Simulation summary

compound & symmetry & method & result \\
\hline
Au$_4$TiHf & P4/mmm, No. 123 & r2SCAN & (ρλ)_max (worst transport axis) 93.3 ×10⁻¹⁶ Ω m²; spin polarisation of the current -11 % \\
YZr2Zn2 & Cmcm & r2SCAN & imaginary dielectric function ε$_2$ (interband only) at 0.5 eV 47; imaginary dielectric function ε$_2$ (interband only) at 0.75 eV 43; imaginary dielectric function ε$_2$ (interband only) at 1 eV 39; imaginary dielectric function ε$_2$ (interband only) at 1.25 eV 27; imaginary dielectric function ε$_2$ (interband only) at 1.5 eV 26; imaginary dielectric function ε$_2$ (interband only) at 2 eV 23 \\